First-principles data

PBEsol predicts that tetragonal Mg6CdZnS8 in P4/mmm, No. 123 has a unit-cell volume (16 atoms) of 280.8 Å³.
r2SCAN predicts that monoclinic MgAg3Ga in P21/c, No. 14 has a conventional cell volume (20 atoms) of 345.8 Å³.